Computed values

When SrLa<sub>2</sub>Ga<sub>2</sub>O<sub>7</sub> [#139] is calculated with r2SCAN meta-GGA, the high-frequency dielectric constant is 4.31, the lowest optical phonon frequency is 79 cm^-1 and the maximum phonon frequency ω<sub>max</sub> at Γ (with NAC) is 745 cm^-1.
We ran r2SCAN+rVV10 on rhenium(IV) fluoride [#43] and found that its density ρ is 6.70 g/cc, its formation energy with respect to competing phases is -10 meV per atom and its crystal binding energy relative to isolated atoms is 4.52 eV atom⁻¹. Experimentally, ReF4 (tetragonal) has a density of 7.49 g/cm³ (298 K).